| compound | symmetry | theory | result |
|---|---|---|---|
| Ba1 C6 | P6_3/mmc | r²SCAN | bulk resistivity times mean free path along the axis where the product is largest 40.5 ×10⁻¹⁶ Ω m² |
| AlTe | R-3m | LDA | lowest zone-center optical phonon frequency (negative if imaginary) 49.06 cm^-1 |
| K1 Mn1 Rb1 S3 | P-1 | r²SCAN+rVV10 shifted to the HSE06 gap | refractive index in the long-wavelength limit 2.32; ε_inf 5.38; n at 589 nm 2.40; birefringence in the long-wavelength limit 0.495; birefringence (λ = 589 nm) 1.325; direct absorption onset at α = 1 μm⁻¹ 1.27 eV |
| Bi1 P2 Rb1 Zn4 | R-3m | PET-MAD-S 1.6 (machine-learned potential) | stiffness matrix element C44 20.93 GPa; Poisson's ratio from the Hill-averaged bulk and shear moduli 0.264; longitudinal wave velocity of the polycrystalline aggregate 3.863 km s⁻¹; speed of sound (shear waves, polycrystal) 2.188 km s⁻¹; Debye temperature from elastic constants 253.3 K |